First-principles data

Formula & Space group & Theory & Result \\
\hline
CrPdF₆ & R-3, no. 148 & r2SCAN+U & net spin moment 0.00 μB per atom \\
Na2CePaS4 & P2/m & r2SCAN & V/N 24.1 Å³/atom \\
In₃ZrMg₂ & Cmmm, no. 65 & r2SCAN & V/N 21.7 Å³/atom \\
Sn₃ZnNb₁₂ & Pmmm, no. 47 & r2SCAN & electron occupation of the 4d subshell per niobium atom 4.3; Nb 4d-band center vs. EF (occupied states) -1.82 eV; electron occupation of the 3d subshell per zinc atom 9.9; Zn 3d-band center vs. EF (occupied states) -6.94 eV; electron occupation of the 5s subshell per tin atom 1.2; Sn 5s-band center vs. EF (occupied states) -8.40 eV \\